Calculated properties

Lu2Te3 [Fddd]
functional: HSEsol
net magnetization: 0.00 μB per atom